DFT results

Zr3N4 in C2/m | PBEsol (remark: doubtful) | mean electronic relative permittivity: 10.86 | long-wavelength refractive index (mean over directions): 3.295; vs lab value: Zr3N4 (phase not stated): refractive index 3.2
CsRb2Ca2Cl7 in I4/mmm | HSE06 | theoretical band gap: 6.4 eV
Mg2CoIn3 in P63/mmc | r2SCAN | density: 6.01 g/cm³
K3GdCl6 in R-3 | r2SCAN+rVV10 | energy above hull: 48 meV/atom | cohesive energy: 3.95 eV/atom | density: 2.51 g/cm³
V3C2 in Cmcm | r2SCAN | bulk modulus: 287 GPa
RuGa3 in P42/mnm | HSE06 with spin–orbit coupling | undoped Seebeck coefficient with scattering by density of states (600 K): 442 μV/K | undoped Seebeck coefficient with scattering by density of states (900 K): 348 μV/K
Li3Sb(100) [Fm-3m] covered by In(001) [I4/mmm], lattice match 2 | r2SCAN+rVV10 | shortest distance across: 2.84 Å | interface dipole: 1.55 eV
Ba5Mg4Au4 in I4/m | r2SCAN | bulk modulus: 32 GPa